ZnTe grown at 700 °C (anion share 0.3) with As at a doping level of 10^19.9 cm⁻³ by VASP (PBEsol) => log10 of the hole concentration in cm⁻³ 19.90, log₁₀ solid solubility (cm⁻³) 20.08, dopant supersaturation -0.0799 eV
GaSe grown at 800 °C (anion share 1) with Mg at a doping level of 10^18 cm⁻³ by VASP (PBEsol with hybrid band edges) => log10 of the hole concentration in cm⁻³ 15.18, E_A − E_V 0.225 eV, log₁₀ solid solubility (cm⁻³) 16.84